{"compound": "BeHgS2", "space_group": "I-42d, no. 122", "system": "lanthanum atom occupying a mercury lattice site (La_Hg)", "method": "r²SCAN with HSE06 band edges", "remark": "further charges may be stable", "number of unpaired electrons (q = +1)": 0.00, "number of unpaired electrons (q = 0)": 1}
{"compound": "BiSb7Te12", "space_group": "C2/m, no. 12", "system": "vanadium atom occupying an antimony lattice site, crystallographic position 8j, x/a = 0.1, y/b = 0.25, z/c = 0.81", "method": "r²SCAN+rVV10 with HSE06 band edges", "remark": "further charges may be stable", "number of unpaired electrons (q = -1)": 3}
{"compound": "Co7Fe", "space_group": "Cmmm, no. 65", "method": "r2SCAN meta-GGA", "Fe atomic magnetic moment μ(Fe) [μ_B]": 2.95}
{"compound": "La6Pd2Al", "space_group": "Immm", "method": "r2SCAN meta-GGA", "La 5d partial density of states at the Fermi level per eV per La atom": 0.93, "La 4f partial density of states at the Fermi level per eV per La atom": 0.11, "Pd 4d partial density of states at the Fermi level per eV per Pd atom": 0.12, "Al 3p partial density of states at the Fermi level per eV per Al atom": 0.33}
{"compound": "Br3Cl3Na8O", "space_group": "R-3m, no. 166", "method": "r²SCAN+SOC", "hole-band spin splitting [meV]": 0.00, "valence-band spin-splitting constant [eV Å]": 0.00, "spin splitting of the conduction band [meV]": 0.00, "spin-splitting parameter α of the conduction band [eV Å]": 0.00}
{"compound": "Ni12Pd2Si7", "space_group": "P-6, no. 174", "method": "r2SCAN meta-GGA", "average Bader volume of Ni [Å³]": 11.0, "average Bader volume of Pd [Å³]": 15.1, "average Bader volume of Si [Å³]": 10.6}
{"compound": "InMgNiPt", "space_group": "F-43m, no. 216", "system": "+1% uniaxial strain parallel to [111]", "method": "PET-OMAD-S (machine-learned potential)", "E_strain [meV per atom]": 0.861, "uniaxial tensile stress (negative in compression) [GPa]": 1.763}
{"compound": "Ir2CoPdSi2", "space_group": "P3m1", "system": "-3% biaxial strain in the (0001) plane, other dimensions held", "method": "HSEsol", "theoretical electronic band gap [eV]": 0.0}
{"compound": "Ag2BaS7U2", "space_group": "I4/mmm, no. 139", "method": "r²SCAN+rVV10", "silver 4d occupation number per atom": 9.7, "occupied Ag 4d band center relative to the Fermi level [eV]": -4.16, "barium 5p occupation number per atom": 6.0, "occupied Ba 5p band center relative to the Fermi level [eV]": -13.70, "uranium 6d occupation number per atom": 2.7, "uranium 5f occupation number per atom": 2.9}
{"compound": "Ag(111)/rock salt-structured VC(110) interface", "method": "r²SCAN+rVV10", "interfacial distance [angstrom]": 2.08}
{"compound": "AgBr6K2Sn", "space_group": "I4/m, no. 87", "method": "r²SCAN+rVV10", "unscreened Drude plasma frequency ħω_p [eV]": 2.03, "smallest eigenvalue of the unscreened plasma frequency tensor [eV]": 1.93, "lowest-energy plasmon [eV]": 0.98, "onset of interband transitions [eV]": 1.56, "extent of the optically clear region above the plasmon energy [eV]": 0.58, "solar-weighted absorptance of an optically thick sample [%]": 82}
{"compound": "Am2O6TiV", "space_group": "C2/m, no. 12", "method": "r²SCAN+U", "nearest-neighbour bond length d(Ti–O) [angstrom]": 1.96, "nearest-neighbour bond length d(V–O) [angstrom]": 1.99, "nearest-neighbour bond length d(Am–O) [angstrom]": 2.41}
{"compound": "CuP2Y", "space_group": "I-4m2, no. 119", "method": "SevenNet-0 (machine-learned potential)", "G_Hill [GPa]": 41.91, "E_Hill [GPa]": 110.5, "c11 [GPa]": 171.2, "c12 [GPa]": 72.77, "c13 [GPa]": 69.77, "c33 [GPa]": 150.1}
{"compound": "CoIr2La8", "space_group": "C2/m, no. 12", "method": "r2SCAN meta-GGA", "hyperbolic bandwidth [eV]": 0.00, "average interband ε₂ between 800 and 2500 nm": 43}
{"compound": "Ag4Ba3Ca3", "space_group": "Amm2, no. 38", "method": "r2SCAN meta-GGA", "elastic tensor component C44 [GPa]": 8.8, "elastic tensor component C55 [GPa]": 14.8, "elastic tensor component C66 [GPa]": 15.3}
{"compound": "Ca6In5Sn", "space_group": "Cmmm, no. 65", "method": "r2SCAN meta-GGA", "ρλ along the worst axis [×10⁻¹⁶ Ω m²]": 17.4}
{"compound": "Mg3STe2", "space_group": "Cc, no. 9", "system": "biaxially strained by +0.75% in the (001) plane", "method": "DFT (PBEsol)", "atomic volume [Å3/atom]": 30}
{"compound": "B2 KCl", "space_group": "Pm-3m", "method": "r²SCAN and r²SCAN+rVV10", "static ε_r": 7, "experiment": "KCl (Fm-3m): static permittivity = 4.75 (298 K)"}
{"compound": "ThN(100) on a BaCu2S2(100) substrate", "method": "r²SCAN+rVV10 with HSE06 band edges", "remark": "this method failed a lab check: a barrier's change between two metals on one substrate", "E_c − E_F at the interface [eV]": 0.937, "E_F − E_v at the interface [eV]": 1.09}
{"compound": "Ga2InMg5", "space_group": "Imm2, no. 44", "method": "r2SCAN meta-GGA", "CIELAB lightness": 92, "CIE a*": -1, "CIE b*": 0.00, "CIELAB chroma C*": 1}
{"compound": "CuGeInSe4", "space_group": "I-4, no. 82", "system": "nitrogen atom occupying a selenium lattice site (N_Se)", "method": "DD-RSH-CAM", "(0/-) thermodynamic transition level above the valence band edge [eV]": 1.50, "(0/-) thermodynamic transition level below the conduction band edge [eV]": 0.70}
{"compound": "orthorhombic ZnSb", "space_group": "Pbca", "system": "O on Sb's site, in the growth that favours it most", "method": "r²SCAN with HSE06 band edges", "defect formation energy with E_F halfway between the VBM and CBM [eV]": 1.49}
{"compound": "Hf4IrCu", "space_group": "Cmmm", "method": "r2SCAN meta-GGA", "ρλ along the worst axis [×10⁻¹⁶ Ω m²]": 22.7}
{"compound": "AgAuPd4", "space_group": "P2/c, no. 13", "method": "r2SCAN meta-GGA", "minimum Pd–Pd interatomic distance [angstrom]": 2.77, "nearest-neighbour bond length d(Pd–Ag) [angstrom]": 2.79, "nearest-neighbour bond length d(Pd–Au) [angstrom]": 2.79}
{"compound": "B3Ru2", "space_group": "P63/mmc, no. 194", "method": "r2SCAN meta-GGA", "remark": "without LO-TO splitting", "highest optical phonon frequency at Γ [1/cm]": 723}
{"compound": "IrK2O7Sm2", "space_group": "R-3c, no. 167", "method": "r²SCAN and HSE06", "static ε_r": 14}
{"compound": "skutterudite CeRu4Sb12", "method": "B3LYP", "theoretical electronic band gap [eV]": 0.0, "experiment": "optical gap = 0.05 eV (filled skutterudite, optical)"}
{"compound": "MoO12Sc6", "space_group": "R-3, no. 148", "method": "DD-RSH-CAM with spin-orbit coupling", "theoretical electronic band gap [eV]": 4.6}
{"compound": "interface between MgTiO3 and GaN", "method": "dielectric-dependent PBE0", "remark": "a learned potential made the glass", "theoretical insulator band gap [eV]": 5.235}
{"compound": "I6In2KPu", "space_group": "R3, no. 146", "method": "r²SCAN+rVV10", "electron density-of-states effective mass [m_e]": 16, "conduction band effective density of states N_c at 300 K [per cm³]": 1.6e+21, "energy separation to the next conduction band of the same spin [eV]": 0.01, "spin splitting between the conduction band edges [eV]": 1.70, "effective mass of holes [m_e]": 1.0, "DOS effective mass m*_DOS (holes) [m_e]": 0.63}
{"compound": "Se6UV2", "space_group": "C2/m, no. 12", "method": "r²SCAN+rVV10", "magnetization M [Bohr magnetons per atom]": 0.4}
{"compound": "Ga2IrTi", "space_group": "Cmcm, no. 63", "method": "r2SCAN meta-GGA", "gallium 4p occupation number per atom": 2.3, "occupied Ga 4p band center relative to the Fermi level [eV]": -3.75}